Compound & Space group & Functional & Result \\
\hline
HfAl$_{3}$B$_{8}$ & No. 191 & PET-OMAD-S (machine-learned potential) & unit cell volume (Z = 1) 106.1 Å³ \\
BiGaTe$_{3}$ & No. 12 & DFT (PBEsol) & unit cell volume (Z = 4) 592.7 Å³ \\
B1 holmium monoselenide & - & DFT (r2SCAN) & unit cell volume (8 atoms) 185.3 Å³; volume per atom 23.16 Å³ \\
VRh2Sn & I4/mmm & DFT (PBEsol) & unit cell volume (Z = 2) 118.5 Å³ \\
SrAl2HfO6 & I-42m & MACE-MPA-0+D3(BJ) (machine-learned potential) & unit cell volume 203.7 Å³; number of atoms in the cell 20 \\
NiZnGa & No. 139 & r2SCAN+rVV10 & unit cell volume 158.4 Å³; number of atoms in the cell 12; volume per atom 13.20 Å³ \\
Y$_{2}$ZnGeO$_{6}$ & No. 146 & HISS+SOC & unit cell volume (hexagonal axes) 338.3 Å³; number of atoms in the cell 30 \\
IrRhCo$_{2}$ & No. 119 & PET-OMat-S (machine-learned potential) & unit cell volume 99.96 Å³; number of formula units Z 2; volume per atom 12.50 Å³ \\
TlSnF7 & R3 & optB86b-vdW & unit cell volume (hexagonal axes) 380.2 Å³; number of atoms in the cell 27; volume per atom 14.08 Å³ \\
PdAg$_{2}$Se & No. 63 & MACE-MPA-0 (machine-learned potential) & unit cell volume 305.2 Å³; number of formula units Z 4 \\
MgCoO$_{3}$ & No. 148 & DFT (PBE) & unit cell volume (hexagonal axes) 288.9 Å³; number of atoms in the cell 30 \\
TaRh & No. 123 & MS-B86bl & unit cell volume (Z = 1) 31.04 Å³ \\
zircon-type yttrium chromate(V) & - & DFT (PBE) & unit cell volume 322.8 Å³; number of formula units Z 4 \\
InGa2AlO6 & R3 & DFT (PBEsol) & unit cell volume (hexagonal axes) 302.2 Å³; number of atoms in the cell 30 \\
Nb$_{6}$FeCo & No. 200 & DFT (r2SCAN) & unit cell volume (Z = 1) 131.7 Å³ \\
CaBi$_{2}$O$_{6}$ & No. 162 & MACE-MPA-0 (machine-learned potential) & unit cell volume (9 atoms) 138.6 Å³ \\